Calculated properties

r²SCAN with spin–orbit coupling run on paraelectric hexagonal YGaO3, valence-band holes finished: maximum power factor divided by relaxation time at 600 K = 37 ×10¹⁰ W/(m K² s), maximum power factor divided by relaxation time at 900 K = 54 ×10¹⁰ W/(m K² s)
r²SCAN with spin–orbit coupling run on CdSbS2Br (space group C2/m, no. 12), valence-band holes finished: maximum power factor divided by relaxation time at 300 K = 14 ×10¹⁰ W/(m K² s), maximum power factor divided by relaxation time at 600 K = 25 ×10¹⁰ W/(m K² s), maximum power factor divided by relaxation time at 900 K = 35 ×10¹⁰ W/(m K² s)
HSE06 with spin–orbit coupling run on La3(BO3)S3 (space group P-1), holes finished: maximum power factor divided by relaxation time at 300 K = 4.9 ×10¹⁰ W/(m K² s), maximum power factor divided by relaxation time at 600 K = 11 ×10¹⁰ W/(m K² s), maximum power factor divided by relaxation time at 900 K = 17 ×10¹⁰ W/(m K² s)
HSE06 with spin–orbit coupling run on Ca2HfZrN4 (space group P2/m), holes finished: maximum S²σ/τ at 300 K for abs(S) ≥ 100 μV/K = 5.8 ×10¹⁰ W/(m K² s), maximum S²σ/τ at 600 K for abs(S) ≥ 100 μV/K = 17 ×10¹⁰ W/(m K² s)
HSE06 with spin–orbit coupling run on BiScTe3 (space group R3m, no. 160), valence-band holes finished: maximum S²σ/τ at 600 K for abs(S) ≥ 100 μV/K = 15 ×10¹⁰ W/(m K² s)
r²SCAN with spin–orbit coupling run on Cd2BeO3 (space group Cmc21), electrons finished: maximum power factor divided by relaxation time at 300 K = 2.1 ×10¹⁰ W/(m K² s), maximum power factor divided by relaxation time at 600 K = 5.7 ×10¹⁰ W/(m K² s), maximum power factor divided by relaxation time at 900 K = 10 ×10¹⁰ W/(m K² s)
r²SCAN with spin–orbit coupling run on Ag2HgSnS4 (space group I-42m, no. 121), valence-band holes (remark: The undoped crystal's own electrons and holes change the coefficient by 10 μV/K or more up to 10¹⁹ per cm³ at 600 K and up to 10²⁰ at 900 K, and the second set's often at heavier doping and lower temperature too. Those values, of which some even have their sign reversed, hang on the gap, and on giving electrons and holes the same relaxation time. r2SCAN usually makes a gap too narrow. HSE06 gives these bands a gap of 0.96 eV) finished: maximum S²σ/τ at 300 K for abs(S) ≥ 100 μV/K = 12 ×10¹⁰ W/(m K² s)
r²SCAN with spin–orbit coupling run on GeS2 (space group P4_2/nmc, no. 137), valence-band holes finished: maximum power factor divided by relaxation time at 300 K = 33 ×10¹⁰ W/(m K² s), maximum power factor divided by relaxation time at 600 K = 64 ×10¹⁰ W/(m K² s), maximum power factor divided by relaxation time at 900 K = 89 ×10¹⁰ W/(m K² s)
r²SCAN with spin–orbit coupling run on RhSi (space group P2_1/c, no. 14), n-type carriers (remark: The undoped crystal's own electrons and holes change the coefficient by 10 μV/K or more up to 10²¹ per cm³ at 300 K, up to 10²¹ at 600 K and up to 10²¹ at 900 K, and the second set's often at heavier doping and lower temperature too. Those values hang on the overlap, and on giving electrons and holes the same relaxation time. HSE06 gives these bands no gap) finished: maximum power factor divided by relaxation time at 300 K = 7.0 ×10¹⁰ W/(m K² s), maximum power factor divided by relaxation time at 600 K = 16 ×10¹⁰ W/(m K² s), maximum power factor divided by relaxation time at 900 K = 23 ×10¹⁰ W/(m K² s)
r²SCAN with spin–orbit coupling run on 4M-YSeF, n-type carriers finished: maximum power factor divided by relaxation time at 300 K = 13 ×10¹⁰ W/(m K² s), maximum power factor divided by relaxation time at 600 K = 24 ×10¹⁰ W/(m K² s), maximum power factor divided by relaxation time at 900 K = 30 ×10¹⁰ W/(m K² s)
r²SCAN with spin–orbit coupling run on Cs2PdAs2 (space group Cmcm, no. 63), valence-band holes (remark: The undoped crystal's own electrons and holes change the coefficient by 10 μV/K or more up to 10¹⁹ per cm³ at 900 K, and the second set's often at heavier doping and lower temperature too. Those values hang on the gap, and on giving electrons and holes the same relaxation time. r2SCAN usually makes a gap too narrow. HSE06 gives these bands a gap of 1.40 eV) finished: maximum power factor divided by relaxation time at 300 K = 18 ×10¹⁰ W/(m K² s), maximum power factor divided by relaxation time at 600 K = 31 ×10¹⁰ W/(m K² s), maximum power factor divided by relaxation time at 900 K = 34 ×10¹⁰ W/(m K² s)
HSE06 with spin–orbit coupling run on MgBe2As2 (space group P-3m1, no. 164), valence-band holes finished: maximum power factor divided by relaxation time at 300 K = 4.6 ×10¹⁰ W/(m K² s), maximum power factor divided by relaxation time at 600 K = 17 ×10¹⁰ W/(m K² s), maximum power factor divided by relaxation time at 900 K = 36 ×10¹⁰ W/(m K² s)
r²SCAN with spin–orbit coupling run on CuSi2P3 (space group Imm2, no. 44), n-type carriers (remark: The undoped crystal's own electrons and holes change the coefficient by 10 μV/K or more up to 10²⁰ per cm³ at 300 K, up to 10²⁰ at 600 K and up to 10²⁰ at 900 K, and the second set's often at heavier doping and lower temperature too. Those values hang on the overlap, and on giving electrons and holes the same relaxation time. r2SCAN can close a real gap. HSE06 gives these bands a gap of 0.27 eV) finished: maximum power factor divided by relaxation time at 300 K = 13 ×10¹⁰ W/(m K² s), maximum power factor divided by relaxation time at 600 K = 40 ×10¹⁰ W/(m K² s), maximum power factor divided by relaxation time at 900 K = 69 ×10¹⁰ W/(m K² s)
HSE06 with spin–orbit coupling run on Sr2Ca2As2O (space group I4/mmm, no. 139), valence-band holes finished: maximum power factor divided by relaxation time at 300 K = 6.9 ×10¹⁰ W/(m K² s), maximum power factor divided by relaxation time at 600 K = 17 ×10¹⁰ W/(m K² s), maximum power factor divided by relaxation time at 900 K = 30 ×10¹⁰ W/(m K² s)
r²SCAN with spin–orbit coupling run on Cu2InGaO4 (space group P-3m1), holes (remark: The undoped crystal's own electrons and holes change the coefficient by 10 μV/K or more up to 10¹⁸ per cm³ at 600 K and up to 10¹⁹ at 900 K, and the second set's often at heavier doping and lower temperature too. Those values, of which some even have their sign reversed, hang on the gap, and on giving electrons and holes the same relaxation time. r2SCAN usually makes a gap too narrow. HSE06 gives these bands a gap of 1.86 eV) finished: maximum power factor divided by relaxation time at 300 K = 52 ×10¹⁰ W/(m K² s), maximum power factor divided by relaxation time at 600 K = 78 ×10¹⁰ W/(m K² s), maximum power factor divided by relaxation time at 900 K = 90 ×10¹⁰ W/(m K² s)
HSE06 with spin–orbit coupling run on Y4O4S3 (space group Amm2, no. 38), n-type carriers finished: maximum power factor divided by relaxation time at 300 K = 13 ×10¹⁰ W/(m K² s), maximum power factor divided by relaxation time at 600 K = 34 ×10¹⁰ W/(m K² s), maximum power factor divided by relaxation time at 900 K = 57 ×10¹⁰ W/(m K² s)
HSE06 with spin–orbit coupling run on AuI (space group P42/ncm), holes finished: maximum power factor divided by relaxation time at 300 K = 6.0 ×10¹⁰ W/(m K² s), maximum power factor divided by relaxation time at 600 K = 17 ×10¹⁰ W/(m K² s), maximum power factor divided by relaxation time at 900 K = 31 ×10¹⁰ W/(m K² s)
r²SCAN with spin–orbit coupling run on PbTeO3 (space group P4_1, no. 76), valence-band holes finished: maximum power factor divided by relaxation time at 300 K = 19 ×10¹⁰ W/(m K² s), maximum power factor divided by relaxation time at 600 K = 27 ×10¹⁰ W/(m K² s), maximum power factor divided by relaxation time at 900 K = 28 ×10¹⁰ W/(m K² s)
HSE06 with spin–orbit coupling run on La3ONS2 (space group C2/m, no. 12), n-type carriers finished: maximum power factor divided by relaxation time at 300 K = 6.5 ×10¹⁰ W/(m K² s), maximum power factor divided by relaxation time at 600 K = 16 ×10¹⁰ W/(m K² s), maximum power factor divided by relaxation time at 900 K = 26 ×10¹⁰ W/(m K² s)
HSE06 with spin–orbit coupling run on BeSiSb2 (space group I-42d), electrons finished: maximum S²σ/τ at 300 K for abs(S) ≥ 100 μV/K = 5.0 ×10¹⁰ W/(m K² s), maximum S²σ/τ at 600 K for abs(S) ≥ 100 μV/K = 21 ×10¹⁰ W/(m K² s)
r²SCAN with spin–orbit coupling run on La2HfO5 (space group Pnma, no. 62), n-type carriers finished: maximum power factor divided by relaxation time at 300 K = 7.0 ×10¹⁰ W/(m K² s), maximum power factor divided by relaxation time at 600 K = 12 ×10¹⁰ W/(m K² s), maximum power factor divided by relaxation time at 900 K = 16 ×10¹⁰ W/(m K² s)
HSE06 with spin–orbit coupling run on Ag3TiF7 (space group R3m, no. 160), n-type carriers finished: maximum power factor divided by relaxation time at 300 K = 3.4 ×10¹⁰ W/(m K² s), maximum power factor divided by relaxation time at 600 K = 9.2 ×10¹⁰ W/(m K² s), maximum power factor divided by relaxation time at 900 K = 16 ×10¹⁰ W/(m K² s)
r²SCAN with spin–orbit coupling run on K2PbBe2F8 (space group R-3m, no. 166), valence-band holes (remark: The holes are so heavy that they may hop rather than move in bands, which the calculation assumes) finished: maximum power factor divided by relaxation time at 300 K = 18 ×10¹⁰ W/(m K² s), maximum power factor divided by relaxation time at 600 K = 23 ×10¹⁰ W/(m K² s), maximum power factor divided by relaxation time at 900 K = 23 ×10¹⁰ W/(m K² s)
r²SCAN with spin–orbit coupling run on BiAlTeO6 (space group P-31c), holes finished: maximum S²σ/τ at 300 K for abs(S) ≥ 100 μV/K = 6.8 ×10¹⁰ W/(m K² s)
r²SCAN with spin–orbit coupling run on BaB6 (space group Pm-3m, no. 221), n-type carriers (remark: The undoped crystal's own electrons and holes change the coefficient by 10 μV/K or more up to 10¹⁹ per cm³ at 300 K, up to 10²⁰ at 600 K and up to 10²⁰ at 900 K, and the second set's often at heavier doping and lower temperature too. Those values hang on the gap, and on giving electrons and holes the same relaxation time. r2SCAN usually makes a gap too narrow. HSE06 gives these bands a gap of 0.40 eV) finished: maximum S²σ/τ at 300 K for abs(S) ≥ 100 μV/K = 6.4 ×10¹⁰ W/(m K² s), maximum S²σ/τ at 600 K for abs(S) ≥ 100 μV/K = 17 ×10¹⁰ W/(m K² s), maximum S²σ/τ at 900 K for abs(S) ≥ 100 μV/K = 30 ×10¹⁰ W/(m K² s)
HSE06 with spin–orbit coupling run on Cu2CdGeTe2S2 (space group Fmm2), holes finished: maximum S²σ/τ at 300 K for abs(S) ≥ 100 μV/K = 11 ×10¹⁰ W/(m K² s)
HSE06 with spin–orbit coupling run on SnH5C2PO3 (space group Cc, no. 9), valence-band holes finished: maximum power factor divided by relaxation time at 300 K = 13 ×10¹⁰ W/(m K² s), maximum power factor divided by relaxation time at 600 K = 18 ×10¹⁰ W/(m K² s), maximum power factor divided by relaxation time at 900 K = 21 ×10¹⁰ W/(m K² s)
r²SCAN with spin–orbit coupling run on BaNb2O6 (space group C2221), electrons finished: maximum power factor divided by relaxation time at 300 K = 24 ×10¹⁰ W/(m K² s), maximum power factor divided by relaxation time at 600 K = 35 ×10¹⁰ W/(m K² s), maximum power factor divided by relaxation time at 900 K = 42 ×10¹⁰ W/(m K² s)
r²SCAN with spin–orbit coupling run on TlAlSiO4 (space group Pnma, no. 62), valence-band holes finished: maximum power factor divided by relaxation time at 300 K = 21 ×10¹⁰ W/(m K² s), maximum power factor divided by relaxation time at 600 K = 27 ×10¹⁰ W/(m K² s), maximum power factor divided by relaxation time at 900 K = 27 ×10¹⁰ W/(m K² s)
r²SCAN with spin–orbit coupling run on BaCa2Te3 (space group P-3m1, no. 164), valence-band holes finished: maximum power factor divided by relaxation time at 300 K = 4.9 ×10¹⁰ W/(m K² s), maximum power factor divided by relaxation time at 600 K = 13 ×10¹⁰ W/(m K² s), maximum power factor divided by relaxation time at 900 K = 20 ×10¹⁰ W/(m K² s)
HSE06 with spin–orbit coupling run on BeSiAsP (space group I2_12_12_1, no. 24), n-type carriers finished: maximum power factor divided by relaxation time at 300 K = 6.2 ×10¹⁰ W/(m K² s), maximum power factor divided by relaxation time at 600 K = 23 ×10¹⁰ W/(m K² s), maximum power factor divided by relaxation time at 900 K = 47 ×10¹⁰ W/(m K² s)
r²SCAN with spin–orbit coupling run on AgSbTeO6 (space group P-31c, no. 163), valence-band holes (remark: The undoped crystal's own electrons and holes change the coefficient by 10 μV/K or more up to 10¹⁸ per cm³ at 600 K and up to 10²⁰ at 900 K, and the second set's often at heavier doping and lower temperature too. Those values, of which some even have their sign reversed, hang on the gap, and on giving electrons and holes the same relaxation time. r2SCAN usually makes a gap too narrow. HSE06 gives these bands a gap of 1.85 eV) finished: maximum power factor divided by relaxation time at 300 K = 44 ×10¹⁰ W/(m K² s)